Calculated properties

With r2SCAN+rVV10, we obtain for the 189Os Mössbauer spectrum of HgOsO$_4$ [#15] a δ(Os) relative to the ¹⁸⁹Ir source of -3.17 mm/s.

Calculations on KFePuS3 [P21/m] with hybrid DFT (HSE06) yield a theoretical direct gap E$_g$^dir of 1.86 eV.

Calculations on CoRhTe$_6$ [#148] with DFT (r2SCAN) yield an EFG tensor eigenvalue V$_{zz}$ for Te of 20.1 ×10²¹ V/m² and a (V$_{xx}$ − V$_{yy}$)/V$_{zz}$ at the Te site of 0.87.

Calculations on Y$_2$ScN$_3$ [#71] with DFT (r2SCAN) yield a modulus of elasticity in shear of 135 GPa, a Young modulus of 324 GPa, a Poisson's ratio of 0.20, a calculated density of 5.39 g/cm3, an inverse volume compressibility of 180 GPa and a universal anisotropy index (5G_V/G$_R$ + K$_V$/K$_R$ − 6) of 0.01.

With DFT (r2SCAN), we obtain for CrMnGaC [#164] a maximum spin moment within an atomic sphere of 2.37 Bohr magnetons.

With DFT (r2SCAN), we obtain for VRh [#123] a ΔH$_f$ of -0.40 eV atom⁻¹.

Calculations on Zn$_2$VO$_4$(OH) [#62] with DFT (r2SCAN) yield an electron effective mass along c of 3.8 mₑ, an effective electron mass in the b direction of 6.1 mₑ and an electron effective mass along the a axis of 7.6 mₑ.

With PET-OMAD-S (machine-learned potential), we obtain for α-B (+0.8% biaxial strain in the (11-20) plane) a ΔE vs. the undeformed cell of 1.478 meV/atom and an average of the two in-plane principal stresses (tension taken as positive) of 4.115 GPa.

With HSE06 + spin-orbit coupling, we obtain for holes in Zn2SiO5 [Imm2] (remark: The holes are so heavy that they may hop rather than move in bands, which the calculation assumes) a maximum S²σ/τ at 300 K of 8.6 ×10¹⁰ W/(m K² s), a maximum S²σ/τ at 600 K of 6.6 ×10¹⁰ W/(m K² s) and a maximum S²σ/τ at 900 K of 4.9 ×10¹⁰ W/(m K² s).

Calculations on the cobalt (0001)/hafnium disulfide monolayer contact with r2SCAN+rVV10 with HSE06 band edges (remark: this method failed a lab check: a barrier's change between two contacts, against spectra) yield an n-type barrier height of 0.310 eV and a p-type barrier height of 1.74 eV.

With DFT (r2SCAN), we obtain for MoAl [P4/nmm] a cell parameter a of 3.217 Å, a lattice parameter c of 5.893 Å, a calculated density of 6.696 g/cm3 and a mean NN distance of 2.688 Å.

Calculations on holes in Cd2TeSe [R3m] with HSE06 + spin-orbit coupling yield a thermopower at 900 K for a doping level of 1e+18 cm⁻³ of 496 μV K⁻¹, a thermopower at 900 K for a doping level of 1e+19 cm⁻³ of 372 μV K⁻¹, a thermopower at 900 K for a doping level of 1e+20 cm⁻³ of 194 μV K⁻¹ and a thermopower at 900 K for a doping level of 1e+21 cm⁻³ of 74 μV K⁻¹.